BaGa2As2 (No. 14), V_As center, 4e position (0.29, 0.11, 0.97), grown under conditions most conducive to this defect; r2SCAN+rVV10 with HSE06 band edges; ΔH_f (E_F = E_VBM + E_g/2): 1.70 eV
Mg3As2 (Ia-3), As vacancy, site 8a at 0 0 0, in the growth that favours it most; r2SCAN with HSE06 band edges; ΔH_f (E_F = E_VBM + E_g/2): 1.35 eV
monoclinic Ga2O3, F_i center, at the chemical potential limit most favorable to the defect; r2SCAN with HSE06 band edges; ΔH_f (E_F = E_VBM + E_g/2): 2.88 eV
Na2Te2O5 (No. 15), C_O center, 8f site at (0.15, 0.5, 0.25), most favorable growth conditions for the defect; r2SCAN with HSE06 band edges (remark: further charges may be stable); ΔH_f (E_F = E_VBM + E_g/2): 4.08 eV
C6H2PO2F5 (No. 4), V_F center, Wyckoff position 2a at (0.21, 0.46, 0.24), chemical potentials most favourable to the defect; r2SCAN+rVV10 with HSE06 band edges; ΔH_f (E_F = E_VBM + E_g/2): 1.52 eV
Bi5O7(NO3) (No. 14), V_Bi center, 4e site (0.3, 0.56, 0.41), in equilibrium with the decomposition products of the host; r2SCAN with HSE06 band edges; ΔH_f (E_F = E_VBM + E_g/2): 1.80 eV
KPO3 (No. 14), V_O center, 4e position (0.27, 0.55, 0.03), grown under conditions most conducive to this defect; r2SCAN with HSE06 band edges (remark: further charges may be stable); ΔH_f (E_F = E_VBM + E_g/2): 0.89 eV
AsS2 (P21), Cl on S's site, site 2a at 0.32 0.51 0.44, in the growth that favours it most; r2SCAN+rVV10 with HSE06 band edges; ΔH_f (E_F = E_VBM + E_g/2): 0.99 eV
Cd2SnGeP4 (No. 82), Al_Sn center, at the chemical potential limit most favorable to the defect; r2SCAN with HSE06 band edges; ΔH_f (E_F = E_VBM + E_g/2): 0.24 eV
WMoSeS3 (No. 156), V_S center, Wyckoff position 1b at (1/3, 2/3, 0.43), growth conditions that minimize the defect formation energy; r2SCAN+rVV10 with HSE06 band edges; ΔH_f (E_F = E_VBM + E_g/2): 1.90 eV
Zn2SnSiP4 (No. 82), Sn_Zn center, Wyckoff position 2a at (0, 0, 0), chemical potentials most favourable to the defect; r2SCAN with HSE06 band edges; ΔH_f (E_F = E_VBM + E_g/2): 1.05 eV
Cs2RbGe2Br7 (No. 12), Ba_Rb center, in equilibrium with the host's decomposition products; r2SCAN+rVV10 with HSE06 band edges; ΔH_f (E_F = E_VBM + E_g/2): 1.39 eV
HgZn3Te4 (No. 31), Hg_Zn center, Wyckoff position 4b at (0.25, 0.34, 0.49), most favourable chemical potential limit for the defect; r2SCAN+rVV10 with HSE06 band edges; ΔH_f (E_F = E_VBM + E_g/2): 0.07 eV
Y3CuGeS7 (No. 173), Al_Ge center, at the chemical potential limit most favorable to the defect; r2SCAN with HSE06 band edges (remark: further charges may be stable); ΔH_f (E_F = E_VBM + E_g/2): -0.18 eV
GeS2 (No. 122), F_S center, at the chemical potential limit most favorable to the defect; r2SCAN with HSE06 band edges; ΔH_f (E_F = E_VBM + E_g/2): 1.21 eV
HgIn4P4S (No. 160), V_Hg center, at the chemical potential limit most favorable to the defect; r2SCAN+rVV10 with HSE06 band edges; ΔH_f (E_F = E_VBM + E_g/2): 2.10 eV
LiSi2N3 (No. 36), C_N center, Wyckoff position 8b at (0.2, 0.36, 0.13), most favourable chemical potential limit for the defect; r2SCAN with HSE06 band edges; ΔH_f (E_F = E_VBM + E_g/2): 0.68 eV
LiAlSi2O6 (No. 15), P_Si center, at the chemical potential limit most favorable to the defect; r2SCAN with HSE06 band edges; ΔH_f (E_F = E_VBM + E_g/2): 0.43 eV
aragonite (CaCO3), Ca_i center, at the chemical potential limit most favorable to the defect; r2SCAN with HSE06 band edges (remark: further charges may be stable); ΔH_f (E_F = E_VBM + E_g/2): 3.74 eV
tetragonal Cu2CdGeSe4, Sb_Ge center, at the chemical potential limit most favorable to the defect; r2SCAN with HSE06 band edges; ΔH_f (E_F = E_VBM + E_g/2): 0.93 eV
orthorhombic Zr2WO4(PO4)2, Cl_O center, 8d site (0.15, 0.04, 0.93), growth conditions most favorable to the defect; r2SCAN with HSE06 band edges; ΔH_f (E_F = E_VBM + E_g/2): 1.21 eV
Ca6HfO8 (No. 225), F_O center, 24e position (0.22, 0, 0), grown under conditions most conducive to this defect; r2SCAN with HSE06 band edges (remark: further charges may be stable); ΔH_f (E_F = E_VBM + E_g/2): -0.88 eV
In2AlAs3 (No. 119), H_i center, at the chemical potential limit most favorable to the defect; r2SCAN+rVV10 with HSE06 band edges; ΔH_f (E_F = E_VBM + E_g/2): 1.73 eV
SrMg3SiN4 (No. 88), H_i center, at the chemical potential limit most favorable to the defect; r2SCAN with HSE06 band edges; ΔH_f (E_F = E_VBM + E_g/2): 0.98 eV